DFT results

Compound & Space group & Functional & Crystal density [g/cc] & Average distance from each atom to its closest neighbor [Å] & Lattice parameter a [Å] & Unit-cell parameter b [Å] & Lattice parameter c [Å] & Lattice angle β of the conventional cell [°] \\
\hline
K$_2$SSbScTe$_3$ & Pm, monoclinic & r²SCAN & 4.271 & 2.951 & 7.590 & 4.234 & 8.325 & 106.5 \\